Simulation summary

Task: estimate the HSE06 result for tetragonal F3 Li2 Mn1 (P4/mmm).
Answer: magnetic moment 0.00 μB per formula unit

Task: estimate the r2SCAN+rVV10 result for orthorhombic Bi3 Ni3 Ti2 (Fddd).
Answer: magnetic moment 0.00 μB per formula unit

Q: What does r2SCAN give for orthorhombic Al4 Cd1 S1 Sb4 (Imm2)?
A: The magnetic moment is 0.00 μB per formula unit.

Q: What does r2SCAN give for tetragonal Hf1 Lu2 O4 S5 Zn4 (I-4m2)?
A: The magnetic moment is 0.00 μB per formula unit.

Task: estimate the PBEsol result for rhombohedral Bi1 Fe2 O6 Ti1 (R3).
Answer: magnetic moment 0.13 μB per formula unit

Task: estimate the r2SCAN+rVV10 result for 2H-VTe2 (P63/mmc) (remark: other calculations of this phase find no net moment).
Answer: magnetic moment 1.00 μB per formula unit

Task: estimate the r2SCAN0 result for monoclinic Al15 Hf7 Mg1 O40 P1 (Pm).
Answer: magnetic moment 0.00 μB per formula unit

Q: What does HSE06 give for ScSbO4 (I-4)?
A: The magnetic moment is 0.00 μB per formula unit.